We ran r2SCAN meta-GGA on the CaO4Y2(310) surface (Fd-3m) and found that its specific surface energy is 1.4 J/m2.
When the AgRh2Zn3(010) surface (Cmmm) (d_slab = 19.0 Å) is calculated with vdW-DF3-opt1 (remark: doubtful: it includes the strain energy of another functional's geometry), the specific surface energy is 1.8 J/m2.
We ran r²SCAN+rVV10 on the AgBiO6Ti2(02-21) surface (R3) and found that its specific surface energy is 1.1 J/m2.
When the AlIn2Na3Te6(105) surface (I-42d) is calculated with r²SCAN+rVV10, the specific surface energy is 0.4 J/m2.
We ran r²SCAN+U on the AlBNiO4(121) surface (Pnma) and found that its specific surface energy is 1.6 J/m2.
We ran r2SCAN meta-GGA on the (10-11) surface of Li2O (P63/mmc) (remark: perhaps lowered by a distortion) and found that its specific surface energy is 0.2 J/m2.
We ran r2SCAN meta-GGA on the (111) surface of TaMn2Pt9 (P4/mmm) and found that its specific surface energy is 2.0 J/m2.
We ran r2SCAN meta-GGA on the Co2Ir3(01-12) surface (R-3m) (top layer Ir, then Co, Ir and Co) and found that its specific surface energy is 2.6 J/m2.